Q: What does r2SCAN meta-GGA give for rutile-type ZrO2 in P42/mnm (temperature: 600)?
A: The phonon thermal conductivity κph in the direction where it is highest, from the Boltzmann equation with r2SCAN at 600 K is 10.84 W/(m K), the κL (avg., isotopically pure, 600 K, r2SCAN-BTE) is 8.60 W/(m K), the four-phonon scattering rate of heat-carrying phonons normalized to their total rate at 600 K (Boltzmann equation, r2SCAN functional) is 12 % and the phonon mean free path at 50% cumulative lattice thermal conductivity at 600 K (BTE, r2SCAN) is 12.7 nm.

Q: What does r2SCAN meta-GGA give for As4Th3 in I-43d (temperature: 600)?
A: The phonon thermal conductivity κph in the direction where it is highest, from the Boltzmann equation with r2SCAN at 600 K is 1.65 W/(m K), the κL (avg., isotopically pure, 600 K, r2SCAN-BTE) is 1.65 W/(m K), the four-phonon scattering rate of heat-carrying phonons normalized to their total rate at 600 K (Boltzmann equation, r2SCAN functional) is 7 %, the phonon mean free path at 50% cumulative lattice thermal conductivity at 600 K (BTE, r2SCAN) is 14.2 nm, the κ_lat along the a axis at 600 K from the phonon Boltzmann equation in r2SCAN is 1.65 W/(m K) and the lattice thermal conductivity along the b axis at 600 K (BTE, r2SCAN) is 1.65 W/(m K).